| crystal | space group | theory | remark | result |
|---|---|---|---|---|
| Ca-In-Sn compound Ca$_3$In$_2$Sn$_3$ | Cmcm, No. 63 | r2SCAN | - | (ρλ)_max (worst transport axis) 36.5 ×10⁻¹⁶ Ω m² |
| LiAgTiF6 | P-31c | r2SCAN | - | ab-plane effective electron mass 31 m0; electron effective mass along the c axis 13 m0 |
| lead ruthenium bismuth oxide (Pb$_2$RuBiO$_6$) | P2$_1$/c, No. 14 | r2SCAN | not the ground state | cell volume per atom 14.5 A^3/atom |
| lithium calcium thorium sulfide (Li$_2$CaThS$_4$) | P2/m, No. 10 | r2SCAN | - | r²SCAN energy gap without spin-orbit interaction 2.52 eV |
| HfTi4Ni | P4/mmm | r2SCAN | - | magnetic moment 0.00 μB/atom |
| Pt(001) bonded to WC-terminated W$_2$C(110) | - | r2SCAN+rVV10 | this method failed its lab check | work of separation 4.74 J m-2; interfacial work of adhesion (bounded above by 2γ of the metal) 4.74 J m-2; equilibrium wetting angle θ$_{eq}$ 26 deg |
| MnSc$_2$TeO$_8$ | Cmmm, No. 65 | r2SCAN+U | - | density-of-states mass of conduction electrons 2.6 m0; effective density of states at the conduction band edge at 300 K 1.1e+20 cm⁻³; energy of the next same-spin conduction band above the lowest conduction band 1.12 eV; valence-band hole effective mass 2.0 m0; hole density-of-states effective mass 2.0 m0; N$_v$ at 300 K 7.1e+19 cm⁻³ |
| Sr$_2$AlNbO$_6$ (strontium aluminum niobate) | Fm-3m, No. 225 | r2SCAN | - | modulus of rigidity 115 GPa; Young's modulus E 286 GPa |